Q: What does r2SCAN+rVV10 give for Ta2CS2 in P3m1?
A: The cell volume V (Z = 2) is 159.2 Å³.

Task: estimate the r2SCAN meta-GGA result for ZnZr4O2 in Cmcm.
Answer: cell volume V 432.6 Å³ and number of atoms in the cell 28

Q: What does GGA-PBE give for NiS in Fm-3m?
A: The cell volume V is 106.5 Å³ and the number of formula units Z is 4.

Q: What does r2SCAN+D3(BJ) give for SiH3BrClF in Pnma?
A: The cell volume V (28 atoms) is 511.9 Å³.

Task: estimate the DFT-LDA result for GaGeSiO6 in P2.
Answer: cell volume V (Z = 1) 144.5 Å³ and volume per atom 16.05 Å³

Task: estimate the MACE-MPA-0 (machine-learned potential) result for CuCoRuTa in Pmmm.
Answer: cell volume V (4 atoms) 53.59 Å³

Task: estimate the DFT-LDA result for Bi2SbSe3 in P3m1.
Answer: cell volume V (12 atoms) 331.3 Å³

Q: What does GGA-PBEsol give for NiPt2Pd3Ge3 in Pm?
A: The cell volume V is 129.6 Å³, the number of atoms in the cell is 9 and the volume per atom is 14.40 Å³.

Task: estimate the r2SCANh result for BaMo3O10 in P21/c.
Answer: cell volume V (Z = 4) 772.2 Å³ and volume per atom 13.79 Å³

Q: What does HSE06 hybrid DFT give for Al2MoFe3 in P3m1?
A: The cell volume V (Z = 1) is 82.05 Å³ and the volume per atom is 13.68 Å³.

Task: estimate the TM result for HgCdS2 in Cmmm.
Answer: cell volume V 428.9 Å³ and number of formula units Z 4

Task: estimate the PET-MAD-S 1.6 (machine-learned potential) result for tetragonal SrZrO3 in I4/mcm.
Answer: cell volume V 277.6 Å³, number of atoms in the cell 20 and volume per atom 13.88 Å³

Q: What does PET-OMat-S (machine-learned potential) give for LiTiRhSn in F-43m?
A: The cell volume V is 249.9 Å³, the number of formula units Z is 4 and the volume per atom is 15.62 Å³.

Task: estimate the GGA-PBE result for Al3CuCo3Pt in P4mm.
Answer: cell volume V 97.71 Å³ and number of atoms in the cell 8

Task: estimate the MACE-MPA-0 (machine-learned potential) result for HfMg2Ge3O10 in Cm.
Answer: cell volume V 374.0 Å³, number of formula units Z 2 and volume per atom 11.69 Å³

Task: estimate the GGA-PBEsol result for Au2SiS2Se in Imm2.
Answer: cell volume V 258.9 Å³ and number of formula units Z 2

Task: estimate the PBE+U result for CuPd8Nb2Gd in I4/mmm.
Answer: cell volume V (24 atoms) 391.0 Å³

Task: estimate the r2SCAN meta-GGA result for NpNa6O6 in R-3.
Answer: cell volume V (hexagonal axes) 539.8 Å³ and number of atoms in the cell 39

Q: What does r2SCAN+D3(BJ)-ATM give for AcLi2BSe4 in I-42m?
A: The cell volume V (Z = 2) is 345.2 Å³ and the volume per atom is 21.57 Å³.

Task: estimate the optB88-vdW result for HfSe2 in Pnma.
Answer: cell volume V 253.8 Å³ and number of formula units Z 4

Q: What does PET-OMat-S (machine-learned potential) give for ideal beta-cristobalite GeO2 in Fd-3m?
A: The cell volume V is 509.5 Å³ and the number of atoms in the cell is 24.

Task: estimate the r2SCAN+U result for NiYF5 in C2/c.
Answer: cell volume V (Z = 4) 399.6 Å³

Q: What does Stillinger-Weber (force field) give for Zn2SeTe in P-4m2?
A: The cell volume V is 102.6 Å³ and the number of formula units Z is 1.

Q: What does r2SCAN meta-GGA give for ThZn2 in P63/mmc?
A: The cell volume V is 129.2 Å³ and the number of atoms in the cell is 6.

Task: estimate the GGA-PBEsol result for AgMgCsO2 in Cmme.
Answer: cell volume V 376.6 Å³ and number of formula units Z 4

Q: What does SevenNet-l3i5 (machine-learned potential) give for Hf3ZrSi8 in C222?
A: The cell volume V is 389.3 Å³, the number of formula units Z is 2 and the volume per atom is 16.22 Å³.

Task: estimate the HSE06 hybrid DFT result for Zn3Cd2S3Te2 in R3m.
Answer: cell volume V (hexagonal axes) 772.0 Å³ and number of formula units Z 3

Task: estimate the r2SCAN meta-GGA result for Ta5VN10 in Amm2.
Answer: cell volume V 399.1 Å³, number of atoms in the cell 32 and volume per atom 12.47 Å³

Task: estimate the PET-OMat-S (machine-learned potential) result for LaSb5O12 in R-3m.
Answer: cell volume V (hexagonal axes, 54 atoms) 791.0 Å³ and volume per atom 14.65 Å³

Task: estimate the r2SCAN meta-GGA result for TlHg4Se5 in R3m.
Answer: cell volume V (hexagonal axes, 30 atoms) 924.3 Å³

Task: estimate the GGA-PBEsol result for BaVF6 in R-3.
Answer: cell volume V (hexagonal axes, 24 atoms) 334.6 Å³

Q: What does r2SCAN+rVV10 give for WSe2 in P-6m2?
A: The cell volume V is 67.65 Å³, the number of atoms in the cell is 3 and the volume per atom is 22.55 Å³.